DFT results

Crystal  Space group  System  Method  Remark  Result
PdGdSb(0001) surface  P6₃mc  outermost layer a half layer of Gd, subsurface Pd  r2SCAN meta-GGA  -  work function 2.60 eV
Ho₂Te₅O₁₃  P1̄  -  HSE06 hybrid DFT  4f levels left out  theoretical band gap 4.17 eV
PuAc₃Cs₃O₈  R3̄m  -  r2SCAN meta-GGA  -  sizes of spin moments (with spin-orbit coupling, Pu) 3.40 μB
L12 Ni₃Sn  -  -  DFT (PBEsol)  -  bulk modulus 189 GPa
TiCuGa  Cmcm  -  r2SCAN meta-GGA  -  states at the Fermi level 0.41 per eV per atom
TiNbCoSi2  I-4m2  at 2.5 GPa  r2SCAN meta-GGA  -  net magnetic moment 0.48 μB per atom
HfFeCo2B  P4/mmm  -  r2SCAN meta-GGA  -  plasma frequency 2.43 eV; rms Fermi velocity 2.26 ×10⁵ m/s; resistivity times mean free path 22.6 ×10⁻¹⁶ Ω m²; lowest plasma frequency 2.15 eV; highest plasma frequency 2.91 eV; resistivity times mean free path along best axis 17.2 ×10⁻¹⁶ Ω m²
InP  -  complex of an O atom occupying a P lattice site and a Be atom occupying an In lattice site  HSE06 hybrid DFT  -  transition level above valence band (+2/0) 0.31 eV; transition level below conduction band (+2/0) 1.04 eV
Ta₂CaS₄  Pnnm  -  r2SCAN meta-GGA  -  theoretical band gap 0.73 eV
SnKBrF₂  P2₁/m  -  HSE06 hybrid DFT  -  theoretical band gap 4.53 eV
VK₆P₄  P6₃mc  -  r2SCAN+rVV10  -  magnetisation 0.034 T; spin polarisation at Fermi level -100 %
CuNi₃La₂Ge₄  P4̄m2  -  r2SCAN meta-GGA  -  bulk modulus 117 GPa
Rh₃NiY₂As₄  P4̄m2  -  r2SCAN meta-GGA  -  nearest neighbours (Rh–As) 2.40 Å; nearest neighbours (Ni–As) 2.48 Å; nearest neighbours (Y–As) 3.16 Å
NiAuTe  F-43m  -  DFT (PBEsol)  -  density of states within about 0.2 eV of the Fermi level 0.504 states/eV per atom; mean Fermi velocity 6.327 10⁵ m/s; shear modulus (Hill average) 12.48 GPa; Young's modulus (Hill average) 36.20 GPa; elastic constant C11 143.5 GPa; elastic constant C12 108.4 GPa
Au₄Ag₄Pd  I4/mmm  -  r2SCAN meta-GGA  -  states at Fermi level with spin-orbit coupling 0.25 per eV per atom
HfMgK₂Se₄  P2/m  -  r2SCAN+rVV10  -  quadrupole coupling size (Hf) 1000 MHz; highest NQR line (Hf) 214 MHz